[r²SCAN] AsSe4Y5 (Immm, No. 71): energy above hull = 7 meV/atom, cohesive energy = 5.36 eV/atom, states at Fermi level = 0.45 per eV per atom, unenhanced Sommerfeld coefficient = 10.7 mJ/(mol K²), density = 5.77 g/cm³
[r²SCAN] Mn8NbSc3 (P1, No. 1): energy above hull = 22 meV/atom, cohesive energy = 3.79 eV/atom, states at Fermi level = 0.85 per eV per atom, unenhanced Sommerfeld coefficient = 24.1 mJ/(mol K²), density = 5.65 g/cm³
[r²SCAN] Y2RhZn (P21/m): energy above hull = 8 meV/atom, cohesive energy = 4.43 eV/atom, states at Fermi level = 0.70 per eV per atom, unenhanced Sommerfeld coefficient = 6.60 mJ/(mol K²), density = 6.45 g/cm³
[r²SCAN] Y2RuGa8 (P4/mmm): energy above hull = 45 meV/atom, cohesive energy = 3.91 eV/atom, states at Fermi level = 0.27 per eV per atom, unenhanced Sommerfeld coefficient = 7.0 mJ/(mol K²), density = 6.86 g/cm³
[r²SCAN] Cu8O7 (Cm, No. 8): energy above hull = 76 meV/atom, cohesive energy = 4.05 eV/atom, states at Fermi level = 0.14 per eV per atom, unenhanced Sommerfeld coefficient = 5.0 mJ/(mol K²), density = 6.16 g/cm³
[r²SCAN] CCoZr (P-62m, No. 189): energy above hull = 344 meV/atom, cohesive energy = 6.34 eV/atom, states at Fermi level = 0.25 per eV per atom, unenhanced Sommerfeld coefficient = 1.77 mJ/(mol K²), density = 7.86 g/cm³
[r²SCAN] V3Ir2Ga3 (P-62m): energy above hull = 89 meV/atom, cohesive energy = 5.01 eV/atom, states at Fermi level = 0.59 per eV per atom, unenhanced Sommerfeld coefficient = 11.12 mJ/(mol K²), density = 10.61 g/cm³, formation energy with spin-orbit coupling = -0.413 eV/atom
[r²SCAN] YbO (Fm-3m): energy above hull = 0.0 meV/atom, cohesive energy = 5.61 eV/atom, states at Fermi level = 0.51 per eV per atom, unenhanced Sommerfeld coefficient = 2.40 mJ/(mol K²), density = 11.56 g/cm³, formation energy with spin-orbit coupling = -3.176 eV/atom